Crystal & Functional & Remark & Result \\
\hline
Zn0.8Ga0.2O1.1 glass & r²SCAN+rVV10 & a learned potential made the glass & mean Z*_Ga 2.81 e; mean Z*_O -2.01 e; mean Z*_Zn 2.08 e \\
La0.52Al0.48OxNy glass (N/(N+O) = 0.18) & r²SCAN+rVV10 & a learned potential made the glass & mean Z*_Al 2.54 e; mean Z*_La 3.99 e; mean Z*_N -2.70 e; mean Z*_O -2.32 e \\